1T-vanadium ditelluride (P-3m1, no. 164), shear strain of +4.5% between the [1-100] and [11-20] directions by HSE06+D3(BJ) -> min. optical phonon freq. at Γ (imag. as negative) 107.4 1/cm
merenskyite (palladium ditelluride), ε = -2.25% along [0001], all other strain components zero by PET-OMat-S (machine-learned potential) -> min. optical phonon freq. at Γ (imag. as negative) 71.89 1/cm
HgS2Se2Zn3 (R3m, no. 160) by GGA-PBEsol -> min. optical phonon freq. at Γ (imag. as negative) 28.59 1/cm
Ag2GeTe4Zn (I-42m, no. 121) by PET-OMat-S (machine-learned potential) -> min. optical phonon freq. at Γ (imag. as negative) 33.68 1/cm
C5H4N2O2 (P2_1/m, no. 11), pressurized to 1 GPa by r²SCAN+D3(BJ) -> min. optical phonon freq. at Γ (imag. as negative) 52.45 1/cm
Pt6NiBi (P4/mmm) by HSE03 (remark: doubtful: the run may have ended in a false, metastable or unconverged electronic or spin state) -> min. optical phonon freq. at Γ (imag. as negative) -172.2 1/cm
AlCaHfIr (F-43m, no. 216) by PET-OMat-S (machine-learned potential) -> min. optical phonon freq. at Γ (imag. as negative) 114.0 1/cm
Hf3S2Se3Te (P3m1, no. 156), -0.8% (0001) biaxial strain by rVV10 -> min. optical phonon freq. at Γ (imag. as negative) 17.61 1/cm
In2Se (R-3m), on the lattice of In2S by PET-MAD-S 1.6 (machine-learned potential) -> min. optical phonon freq. at Γ (imag. as negative) 51.76 1/cm
LiRhS2 (P-3m1), +3% shear strain between [0001] and [1-100] by r²SCAN -> min. optical phonon freq. at Γ (imag. as negative) 152.9 1/cm, average ε∞ 11.66, long-wavelength index of refraction (isotropic average) 3.415
AgNaS (P6_3/mmc, no. 194) by PBEsol+D3(BJ) (remark: doubtful: it relaxed to a cell whose proportions differ from the given one's by over 8%) -> min. optical phonon freq. at Γ (imag. as negative) -69.55 1/cm
palladium monosilicide (P4/nmm, no. 129) by r²SCAN -> min. optical phonon freq. at Γ (imag. as negative) 133.3 1/cm